formula	space group	functional	result
monoclinic Cu2TeSe3	Cc, monoclinic	r2SCAN+rVV10	cell volume 545.8 Å³; number of formula units Z 4
tetragonal CsLiWO4 (cesium lithium tungstate)	I-4, tetragonal	DFT (r2SCAN)	cell volume (Z = 2) 289.5 Å³
BaSrCdB2O6	Cm	DFT (PBEsol)	cell volume 281.9 Å³; number of atoms in the cell 22; volume per atom 12.81 Å³
SrZn2	P42/mmc	DFT (r2SCAN)	cell volume (12 atoms) 302.3 Å³; volume per atom 25.19 Å³
tetragonal MoAuN	P4mm, tetragonal	DFT (r2SCAN)	cell volume (Z = 24) 1002 Å³; volume per atom 13.91 Å³
monoclinic Sn5O6	P2/c, monoclinic	r2SCAN+rVV10	cell volume 362.3 Å³; number of atoms in the cell 22
orthorhombic Mn5LiO6	C222, orthorhombic	r2SCAN+U	cell volume (Z = 2) 293.8 Å³
cubic Sc4CaSrO8	F-43m, cubic	r2SCAN+D3(BJ)-ATM	cell volume 764.1 Å³; number of formula units Z 4
rock-salt ScSe	Fm-3m	MACE-MPA-0 (machine-learned potential)	cell volume (8 atoms) 162.7 Å³
monoclinic GeSi3O8	P2/m, monoclinic	BLYP	cell volume (12 atoms) 105.7 Å³
CsNaTl2Cl6	R3	r2SCAN+rVV10	cell volume (hexagonal axes) 864.3 Å³; number of formula units Z 3
tetragonal NbHf3N4	I4/mmm, tetragonal	DFT (r2SCAN)	cell volume 182.3 Å³; number of atoms in the cell 16; volume per atom 11.39 Å³